DFT-r2SCAN predicts that LaLuGa2O6 (Ibca) has a volume of the conventional unit cell of 2046 Å³ and a number of formula units Z of 16. r2SCAN+U gives MnIrO3 (R-3) a volume of the conventional unit cell (hexagonal axes) of 331.8 Å³ and a number of formula units Z of 6. DFT-r2SCAN predicts that MgZr₂N₃Cl (No. 123) has a volume of the conventional unit cell (7 atoms) of 96.46 Å³. PET-OMAD-S (machine-learned potential) predicts that wurtzite ZnS has a volume of the conventional unit cell of 76.90 Å³ and a number of formula units Z of 2. DFT-PBEsol predicts that TaNb4S4 (I4/m) has a volume of the conventional unit cell of 302.6 Å³ and a number of atoms in the cell of 18. r2SCAN+rVV10 predicts that LiIn₂GaSb₂Te₂ (No. 115) has a volume of the conventional unit cell of 255.9 Å³, a number of formula units Z of 1 and a volume per atom of 31.99 Å³. DFT-HSE06 gives the strontium aluminum niobium oxide Sr₂AlNbO₆ (No. 123) a volume of the conventional unit cell of 119.7 Å³ and a number of formula units Z of 1. DFT-r2SCAN gives Sr2RhAg (Amm2) a volume of the conventional unit cell of 225.0 Å³ and a number of atoms in the cell of 8. r2SCAN+rVV10 gives the zirconium germanide ZrGe₂ (No. 63) a volume of the conventional unit cell (Z = 4) of 217.0 Å³ and a volume per atom of 18.08 Å³. MACE-MPA-0 (machine-learned potential) predicts that Ag₃Pd₃Sn₂ intermetallic (No. 160) has a volume of the conventional unit cell (hexagonal axes, 24 atoms) of 426.4 Å³. DFT-r2SCAN gives MgCdHgZnS4 (Pm) a volume of the conventional unit cell (8 atoms) of 186.2 Å³. DFT-HSE06 gives MgHgZn₂TeSe₃ (No. 9) a volume of the conventional unit cell (32 atoms) of 858.6 Å³ and a volume per atom of 26.83 Å³. BEEF-vdW predicts that the barium thorium selenide Ba₃ThSe₇ (No. 44) has a volume of the conventional unit cell (22 atoms) of 724.2 Å³. PBE+D3(BJ) predicts that BiSb₃SeTe₅ (No. 8) has a volume of the conventional unit cell (Z = 2) of 620.9 Å³ and a volume per atom of 31.05 Å³. r2SCAN+D3(BJ) predicts that AsI₂ (No. 2) has a volume of the conventional unit cell (Z = 2) of 232.2 Å³. r2SCAN+rVV10 predicts that Cs₃Ge₂I₂Cl₅ (No. 139) has a volume of the conventional unit cell (24 atoms) of 810.7 Å³.